DFT results

* Nb4AlC2Sb (No. 187): r2SCAN meta-GGA d_NN(Nb–C) 2.20 Å, d_NN(Nb–Al) 2.87 Å, d_NN(Nb–Sb) 2.89 Å
* NaIrPbH6 (F-43m): r2SCAN meta-GGA d_NN(Ir–H) 1.67 Å, d_NN(Na–H) 2.63 Å, d_NN(Pb–H) 2.63 Å